DFT results

Crystal & Symmetry & Method & Result \\
\hline
Li$_2$SnSe$_3$ & P$\bar{3}$1m, no. 162 & r2SCAN+rVV10 & unit cell volume 248.2 Å³; number of formula units Z 2 \\
TaMn$_2$Al$_5$ & I4/mmm, no. 139 & DFT (r2SCAN) & conventional cell volume 232.2 Å³; number of atoms in the cell 16 \\